r2SCAN gives monoclinic ordered YGa1.5Al0.5 (space group Cm) a principal EFG component Vzz at the Al site of 1.43 ×10²¹ V/m², a quadrupole asymmetry parameter for aluminum of 0.02, an Al quadrupolar coupling magnitude of 5.07 MHz and a highest zero-field quadrupole resonance frequency of the Al nuclei of 1.52 MHz.

WC predicts that Sb_Se (6-fold site) in monoclinic Rb2BaSn2Se4 (space group C2/m) (site fraction 1/12) (remark: doubtful: it includes the strain energy of another functional's geometry) has a substitutional energy of 1.92 eV.